Calculated properties

r2SCAN+U run on NaMn3V4O12 (C2/m) finished: NN V–O separation = 1.90 angstrom, NN Mn–O separation = 1.93 angstrom, NN Na–O separation = 2.64 angstrom
r2SCAN run on LiIr(SO4)2 (C2/m) finished: NN S–O separation = 1.43 angstrom, NN Li–O separation = 1.97 angstrom, NN Ir–O separation = 2.04 angstrom
r2SCAN+rVV10 run on C14H12ClNO (Pc) finished: NN H–O separation = 1.02 angstrom, NN C–H separation = 1.08 angstrom, NN C–N separation = 1.29 angstrom, NN C–O separation = 1.34 angstrom, closest C–C contact distance = 1.38 angstrom, NN C–Cl separation = 1.74 angstrom
r2SCAN run on Mg3Pd3Ga (R-3m) finished: NN Mg–Pd separation = 2.67 angstrom, NN Pd–Ga separation = 2.67 angstrom
r2SCAN run on Ni15InAl4 (P4/mmm) finished: NN Ni–Al separation = 2.48 angstrom, closest Ni–Ni contact distance = 2.48 angstrom, NN Ni–In separation = 2.52 angstrom
r2SCAN run on BaInF5 (Immm) finished: NN In–F separation = 2.03 angstrom, NN Ba–F separation = 2.53 angstrom
r2SCAN run on MnGa4 (Im-3m) finished: NN Mn–Ga separation = 2.41 angstrom
r2SCAN+rVV10 run on C5H18Cl3N5O3RuS (P2_1) finished: NN O–H separation = 0.97 angstrom, NN N–H separation = 1.02 angstrom, NN C–H separation = 1.08 angstrom, NN C–N separation = 1.34 angstrom, closest C–C contact distance = 1.38 angstrom, NN O–S separation = 1.46 angstrom
r2SCAN+rVV10 run on YPTeSe3 (P-1) finished: NN P–Se separation = 2.17 angstrom, NN P–Te separation = 2.47 angstrom, NN Y–Se separation = 2.87 angstrom
r2SCAN run on ScHf4Ru5 (P4/mmm) finished: NN Hf–Ru separation = 2.74 angstrom, NN Sc–Ru separation = 2.82 angstrom
r2SCAN+rVV10 run on Sr2SiSe2S2 (P2_1/m) finished: NN Si–S separation = 2.12 angstrom, NN Si–Se separation = 2.26 angstrom, NN Sr–S separation = 2.93 angstrom
r2SCAN+rVV10 run on TlSrTeBr (R3m) finished: NN Sr–Br separation = 3.14 angstrom, NN Sr–Te separation = 3.26 angstrom, NN Tl–Te separation = 3.27 angstrom
r2SCAN+U run on BiCrHfO6 (P4_2nm) finished: NN Cr–O separation = 1.99 angstrom, NN Hf–O separation = 2.06 angstrom, NN Bi–O separation = 2.10 angstrom
r2SCAN run on YIrPtGe2 (P4/nmm) finished: NN Ir–Ge separation = 2.38 angstrom, NN Pt–Ge separation = 2.53 angstrom, NN Y–Ge separation = 3.21 angstrom
r2SCAN run on Y2W2Si2C (C2/m) finished: NN W–C separation = 2.01 angstrom, closest Si–Si contact distance = 2.46 angstrom, NN Y–C separation = 2.61 angstrom
r2SCAN run on Hf3Pd12Ag (P4/mmm) finished: NN Hf–Pd separation = 2.73 angstrom, closest Pd–Pd contact distance = 2.80 angstrom, NN Pd–Ag separation = 2.81 angstrom
r2SCAN run on Cs3Ca2PaO6 (C2/m) finished: NN Pa–O separation = 2.21 angstrom, NN Ca–O separation = 2.44 angstrom, NN Cs–O separation = 3.02 angstrom
r2SCAN run on Y2RhSn (P4/mmm) finished: NN Y–Rh separation = 2.97 angstrom, NN Y–Sn separation = 3.31 angstrom
r2SCAN run on Sc3Pd4Ge2Si2 (Immm) finished: NN Pd–Si separation = 2.47 angstrom, NN Pd–Ge separation = 2.50 angstrom, NN Sc–Ge separation = 2.88 angstrom, NN Sc–Si separation = 2.88 angstrom
r2SCAN run on KTl2F3 (Immm) finished: NN K–F separation = 2.64 angstrom, NN Tl–F separation = 2.73 angstrom
r2SCAN run on FeRhIr3 (P-1) finished: NN Fe–Ir separation = 2.63 angstrom, closest Ir–Ir contact distance = 2.64 angstrom, NN Rh–Ir separation = 2.64 angstrom
r2SCAN run on Hf5ZnBi3 (P6_3/mcm) finished: NN Hf–Zn separation = 2.73 angstrom, closest Hf–Hf contact distance = 2.92 angstrom, NN Hf–Bi separation = 2.99 angstrom
r2SCAN run on MnAlSi (I4mm) finished: NN Mn–Si separation = 2.40 angstrom, NN Al–Si separation = 2.49 angstrom
r2SCAN run on VMnFeGe (F-43m) finished: NN Mn–Ge separation = 2.46 angstrom, NN V–Fe separation = 2.46 angstrom, NN V–Mn separation = 2.46 angstrom